Simulation summary

Calculations on hexagonal TaRu$_7$ in P-6m2 with r²SCAN yield a modulus of elasticity in shear of 162 GPa, an elastic modulus (E) of 415 GPa, a Poisson's ratio ν of 0.28, a mass density of 13.2 g/cm³, an inverse volume compressibility of 313 GPa and a Ranganathan–Ostoja-Starzewski anisotropy index of 0.05. Calculations on triclinic C$_{10}$H$_{26}$IKN$_2$O$_6$ in P-1 with r²SCAN+rVV10 yield a modulus of elasticity in shear of 6.8 GPa, an elastic modulus (E) of 17.8 GPa, a Poisson's ratio ν of 0.31, a mass density of 1.75 g/cm³, an inverse volume compressibility of 14.1 GPa and a Ranganathan–Ostoja-Starzewski anisotropy index of 1.2. Calculations on Ca4Te2SeS in P2/m with r²SCAN+rVV10 yield a modulus of elasticity in shear of 32.9 GPa, an elastic modulus (E) of 80.6 GPa, a Poisson's ratio ν of 0.22, a mass density of 3.91 g/cm³, an inverse volume compressibility of 48.8 GPa and a Ranganathan–Ostoja-Starzewski anisotropy index of 0.38. With r²SCAN+U, we obtain for triclinic Cu$_3$Mn(SeO$_3$)$_4$ in P-1 a modulus of elasticity in shear of 39.0 GPa, an elastic modulus (E) of 97.4 GPa, a Poisson's ratio ν of 0.25, a mass density of 5.28 g/cm³, an inverse volume compressibility of 62.9 GPa and a Ranganathan–Ostoja-Starzewski anisotropy index of 0.53. Calculations on CaHfPd6 in P4/mmm with r²SCAN yield a modulus of elasticity in shear of 56.9 GPa, an elastic modulus (E) of 150 GPa, a Poisson's ratio ν of 0.32, a mass density of 10.8 g/cm³, an inverse volume compressibility of 138 GPa and a Ranganathan–Ostoja-Starzewski anisotropy index of 0.56. With r²SCAN, we obtain for alpha-BeH2 in Ibam a modulus of elasticity in shear of 26.4 GPa, an elastic modulus (E) of 59.7 GPa, a Poisson's ratio ν of 0.13, a mass density of 0.78 g/cm³, an inverse volume compressibility of 25.8 GPa and a Ranganathan–Ostoja-Starzewski anisotropy index of 0.75. Measurements on BeH2 (amorphous) find a density of 0.65 g/cm³ (298 K). With r²SCAN, we obtain for HfRh4Ga3 in P4/mmm a modulus of elasticity in shear of 72.1 GPa, an elastic modulus (E) of 194 GPa, a Poisson's ratio ν of 0.34, a mass density of 11.5 g/cm³, an inverse volume compressibility of 208 GPa and a Ranganathan–Ostoja-Starzewski anisotropy index of 0.80. With r²SCAN+rVV10, we obtain for Ba2GaTiTe5 in Cmc21 a modulus of elasticity in shear of 18.2 GPa, an elastic modulus (E) of 46.2 GPa, a Poisson's ratio ν of 0.27, a mass density of 5.67 g/cm³, an inverse volume compressibility of 32.7 GPa and a Ranganathan–Ostoja-Starzewski anisotropy index of 1.0. Calculations on HoPd2Sn in Fm-3m with r²SCAN yield a modulus of elasticity in shear of 26.7 GPa, an elastic modulus (E) of 74.7 GPa, a Poisson's ratio ν of 0.40, a mass density of 10.9 g/cm³, an inverse volume compressibility of 123 GPa and a Ranganathan–Ostoja-Starzewski anisotropy index of 0.05. With r²SCAN, we obtain for Sc4Mn4Si7 in I4/mmm a modulus of elasticity in shear of 87 GPa. With r²SCAN, we obtain for orthorhombic CaAu$_4$Si$_2$ in Cmmm a modulus of elasticity in shear of 25.9 GPa, an elastic modulus (E) of 71.8 GPa, a Poisson's ratio ν of 0.38, a mass density of 11.3 g/cm³, an inverse volume compressibility of 100 GPa and a Ranganathan–Ostoja-Starzewski anisotropy index of 2.2. With r²SCAN, we obtain for hexagonal MgNi$_6$Si$_6$ in P6/mmm a modulus of elasticity in shear of 87.6 GPa, an elastic modulus (E) of 226 GPa, a Poisson's ratio ν of 0.29, a mass density of 5.84 g/cm³, an inverse volume compressibility of 179 GPa and a Ranganathan–Ostoja-Starzewski anisotropy index of 0.48. With r²SCAN, we obtain for LiZnVO4 in R3 a modulus of elasticity in shear of 24 GPa and an elastic modulus (E) of 65 GPa. Calculations on rhombohedral Pt$_2$AgAu in R3m with r²SCAN yield a modulus of elasticity in shear of 52.2 GPa, an elastic modulus (E) of 144 GPa, a Poisson's ratio ν of 0.38, a mass density of 17.8 g/cm³, an inverse volume compressibility of 192 GPa and a Ranganathan–Ostoja-Starzewski anisotropy index of 1.3. With r²SCAN, we obtain for cubic Mo$_3$Mn$_3$C in Fd-3m a modulus of elasticity in shear of 125 GPa, an elastic modulus (E) of 305 GPa, a Poisson's ratio ν of 0.22, a mass density of 8.52 g/cm³, an inverse volume compressibility of 182 GPa and a Ranganathan–Ostoja-Starzewski anisotropy index of 0.01. Calculations on orthorhombic SrLaSiO$_3$N in Pnma with r²SCAN yield a modulus of elasticity in shear of 38.3 GPa and an elastic modulus (E) of 104 GPa. With r²SCAN, we obtain for orthorhombic BaIrZn$_2$ in Cmcm a modulus of elasticity in shear of 20.4 GPa, an elastic modulus (E) of 54.3 GPa, a Poisson's ratio ν of 0.33, a mass density of 8.30 g/cm³, an inverse volume compressibility of 52.8 GPa and a Ranganathan–Ostoja-Starzewski anisotropy index of 1.2. With r²SCAN+rVV10, we obtain for monoclinic Ca(N$_2$H$_4$)$_2$(BH$_4$)$_2$ in C2/m a modulus of elasticity in shear of 9.4 GPa, an elastic modulus (E) of 24.4 GPa, a Poisson's ratio ν of 0.30, a mass density of 1.24 g/cm³, an inverse volume compressibility of 20.6 GPa and a Ranganathan–Ostoja-Starzewski anisotropy index of 0.72. Calculations on tetragonal strontium selenate in I4$_1$/a with r²SCAN yield a modulus of elasticity in shear of 35 GPa and an elastic modulus (E) of 92 GPa. With r²SCAN, we obtain for orthorhombic V$_2$PdN in Pmmn a modulus of elasticity in shear of 98.4 GPa, an elastic modulus (E) of 255 GPa, a Poisson's ratio ν of 0.30, a mass density of 7.99 g/cm³, an inverse volume compressibility of 209 GPa and a Ranganathan–Ostoja-Starzewski anisotropy index of 0.60. With r²SCAN, we obtain for monoclinic Ag$_2$ZnIn$_2$S$_5$ in Cm a modulus of elasticity in shear of 18 GPa and an elastic modulus (E) of 50 GPa. Calculations on monoclinic Pb$_3$(SeO$_3$)$_2$I$_2$ in C2/c with r²SCAN yield a modulus of elasticity in shear of 14.2 GPa, an elastic modulus (E) of 35.0 GPa, a Poisson's ratio ν of 0.23, a mass density of 6.56 g/cm³, an inverse volume compressibility of 17.9 GPa and a Ranganathan–Ostoja-Starzewski anisotropy index of 1.5. In the lab, Pb3(SeO3)2I2 (monoclinic) shows a density of 6.84 g/cm³ (calculated from X-ray cell). Calculations on BaSrSi4 in Pnma with r²SCAN yield a modulus of elasticity in shear of 16.5 GPa, an elastic modulus (E) of 42.1 GPa, a Poisson's ratio ν of 0.28, a mass density of 3.31 g/cm³, an inverse volume compressibility of 28.8 GPa and a Ranganathan–Ostoja-Starzewski anisotropy index of 2.8. Calculations on hexagonal Mg$_4$Pt$_2$AlGe in P-6m2 with r²SCAN yield a modulus of elasticity in shear of 61.6 GPa, an elastic modulus (E) of 153 GPa, a Poisson's ratio ν of 0.24, a mass density of 6.91 g/cm³, an inverse volume compressibility of 96.4 GPa and a Ranganathan–Ostoja-Starzewski anisotropy index of 0.24. Calculations on tetragonal Mg$_3$Pt$_{17}$Ga$_4$ in P422 with r²SCAN yield a modulus of elasticity in shear of 73 GPa and an elastic modulus (E) of 197 GPa. Calculations on trigonal LaYPt$_2$Si$_2$ in P-3m1 with r²SCAN yield a modulus of elasticity in shear of 41.4 GPa, an elastic modulus (E) of 111 GPa, a Poisson's ratio ν of 0.34, a mass density of 8.81 g/cm³, an inverse volume compressibility of 110 GPa and a Ranganathan–Ostoja-Starzewski anisotropy index of 0.30. With r²SCAN, we obtain for orthorhombic Zr$_4$Ni$_3$Rh in Pmm2 a modulus of elasticity in shear of 33.4 GPa, an elastic modulus (E) of 93.4 GPa, a Poisson's ratio ν of 0.40, a mass density of 7.87 g/cm³, an inverse volume compressibility of 151 GPa and a Ranganathan–Ostoja-Starzewski anisotropy index of 4.3. Calculations on Ta6S in C2/c with r²SCAN yield a modulus of elasticity in shear of 82.2 GPa, an elastic modulus (E) of 217 GPa, a Poisson's ratio ν of 0.32, a mass density of 15.1 g/cm³, an inverse volume compressibility of 203 GPa and a Ranganathan–Ostoja-Starzewski anisotropy index of 0.28. Experiment gives Ta6S (C2/c) a density of 15.21 g/cm³ (directly measured density). Calculations on hexagonal Hf$_3$C$_2$Te in P6$_3$/mmc with r²SCAN+rVV10 yield a modulus of elasticity in shear of 123 GPa and an elastic modulus (E) of 301 GPa. Calculations on K2Cd2TeO6 in C2/m with r²SCAN yield a modulus of elasticity in shear of 33.9 GPa, an elastic modulus (E) of 87.7 GPa, a Poisson's ratio ν of 0.30, a mass density of 5.06 g/cm³, an inverse volume compressibility of 66.3 GPa and a Ranganathan–Ostoja-Starzewski anisotropy index of 1.3. Calculations on orthorhombic SrSc$_4$O$_6$ in Cmcm with r²SCAN yield a modulus of elasticity in shear of 86.3 GPa, an elastic modulus (E) of 219 GPa, a Poisson's ratio ν of 0.27, a mass density of 4.55 g/cm³, an inverse volume compressibility of 159 GPa and a Ranganathan–Ostoja-Starzewski anisotropy index of 0.19. With r²SCAN+rVV10, we obtain for triclinic C$_{18}$H$_{16}$N$_2$ in P-1 a modulus of elasticity in shear of 7.2 GPa, an elastic modulus (E) of 18.3 GPa, a Poisson's ratio ν of 0.27, a mass density of 1.38 g/cm³, an inverse volume compressibility of 12.4 GPa and a Ranganathan–Ostoja-Starzewski anisotropy index of 9.6.